According to r2SCAN+rVV10, MnSe5 [P2/m] has a cell volume V of 135.7 Å³ and a number of formula units Z of 1.

At the r2SCAN+rVV10 level, Hf3Cl10 [P-1] shows a unit-cell volume (13 atoms) of 358.2 Å³.